Simulation summary

Cs$_2$CrI$_4$ (I4/mmm); r2SCAN+U+rVV10; ΔH$_f$ -1.27 eV per atom